Q: What does r2SCAN give for BaLaAlO4 (P212121)?
A: The largest Pockels coefficient is 1.07 pm/V, the largest n3r is 8.03 pm/V and the largest n3r over the permittivity along the field is 0.41 pm/V.

Task: estimate the r2SCAN+rVV10 result for Rb2NiWS4 (Fddd).
Answer: volume 26 Å³/atom

Q: What does r2SCAN+rVV10 give for Sr3YTe4 (Cmmm)?
A: The colour CIELAB (L*) is 46, the colour CIELAB (a*) is 0.00, the colour CIELAB (b*) is -12 and the colour CIELAB (C*) is 12.

Task: estimate the r2SCAN result for Sr2AuIn (P21/m).
Answer: mean Bader basin volume (Sr) 23.0 Å³, mean Bader basin volume (Au) 41.5 Å³ and mean Bader basin volume (In) 44.6 Å³

Q: What does r2SCAN give for CeIrSn (P-62m)?
A: The states at the Fermi level is 0.76 per eV per atom.

Task: estimate the r2SCAN result for La2AlInO6 (P21/c).
Answer: static dielectric constant 23

Task: estimate the r2SCAN result for HfRhIrPt (Pmmm).
Answer: interband ε2 (0.5 eV) 14, interband ε2 (0.75 eV) 29, interband ε2 (1 eV) 35, interband ε2 (1.25 eV) 30, interband ε2 (1.5 eV) 28 and interband ε2 (2 eV) 18

Task: estimate the r2SCAN result for Sc2Hf3ZrN6 (C2/m).
Answer: bulk modulus 254 GPa

Q: What does PET-OMat-S (machine-learned potential) give for SrMg2La (Fm-3m)?
A: The volume is 34 Å³/atom.

Task: estimate the r2SCAN+rVV10 result for Rb3Sm2HoTe6 (C2/m).
Answer: hole mass (along a) 0.38 m_e, hole mass (along b) 0.38 m_e and hole mass (normal to the ab plane) 2.4 m_e

Q: What does r2SCAN give for Nb4Ni4SiGe3 (I4mm)?
A: The density of states within about 0.4 eV of the Fermi level is 0.694 states/eV per atom.

Task: estimate the HSE06 result for PbVBO5 (P3121).
Answer: computed band gap 3.8 eV